Simulation summary

r2SCAN run on La3Ru4Ge4 (No. 217) finished: interband contribution to ε_2 at 3 eV = 19, interband contribution to ε_2 at 5 eV = 10
r2SCAN run on SrHfN2 (P4/nmm), at 600 K finished: phonon frequency below which 50% of the heat is carried for a grain size of 100 nm = 106 cm⁻¹, phonon frequency below which 90% of the heat is carried for a grain size of 100 nm = 544 cm⁻¹
r2SCAN run on Mg2CuIn2 (Ibam) (remark: elastically unstable) finished: elastic modulus c44 = -12.7 GPa, elastic modulus c55 = 3.2 GPa, elastic modulus c66 = -6.4 GPa
r2SCAN+rVV10 run on BiInSe3 (Pnma) finished: number of electrons in occupied 6s states per Bi atom = 1.9, occupied Bi 6s band centre relative to the VBM = -10.16 eV, number of electrons in occupied 6p states per Bi atom = 2.3, number of electrons in occupied 5s states per In atom = 1.0, occupied In 5s band centre relative to the VBM = -5.53 eV, number of electrons in occupied 5p states per In atom = 1.6
r2SCAN+rVV10 run on Sr3AlP3 (No. 62) finished: elastic modulus c44 = 36.9 GPa, elastic modulus c55 = 32.3 GPa, elastic modulus c66 = 28.1 GPa
r2SCAN + SOC run on BaCa2PdO5 (Immm) (remark: The undoped crystal's own electrons and holes change the coefficient by 10 μV/K or more up to 10²⁰ per cm³ at 300 K, up to 10²¹ at 600 K and up to 10²¹ at 900 K, and the second set's often at heavier doping and lower temperature too. Those values, of which some even have their sign reversed, hang on the overlap, and on giving electrons and holes the same relaxation time. r2SCAN can close a real gap. HSE06 gives these bands a gap of 1.29 eV) finished: Seebeck coefficient at zero doping and 300 K with 1/τ(E) ∝ DOS(E) = -79 uV/K, Seebeck coefficient at zero doping and 600 K with 1/τ(E) ∝ DOS(E) = -111 uV/K, Seebeck coefficient at zero doping and 900 K with 1/τ(E) ∝ DOS(E) = -152 uV/K
r2SCAN+rVV10 run on Ba2BiSbS5 (No. 36) finished: hole effective mass along c = 0.37 m0, a-axis hole mass m_h,a = 0.84 m0, effective hole mass parallel to b = 8.1 m0
r2SCAN with HSE06 band edges run on Mg4ZrN4 (No. 2), Al_Zr center, growth conditions most conducive to defect formation finished: formation energy at the VBM for charge state +2 = 0.54 eV, formation energy at the VBM for charge state 0 = 1.07 eV, formation energy at the VBM for charge state -1 = 1.87 eV
r2SCAN+U+rVV10 run on AgCo2F12 (No. 2) finished: Co–F nearest-neighbor distance = 1.73 Å, Ag–F nearest-neighbor distance = 1.93 Å
r2SCAN run on lanthanum diphosphide (No. 9), (010) slab, La2P-terminated, with 2 P beneath finished: outward displacement of the outermost P atoms relative to the slab centre = 0.03 Å
r2SCAN run on MgCd2ZnO4 (No. 74) finished: ρ_calc = 6.98 g cm⁻³, energy relative to competing phases = 77 meV per atom, atomization energy per atom = 3.79 eV/atom
HSE06 run on W2AlInO8 (No. 8) finished: computed band-gap energy = 2.02 eV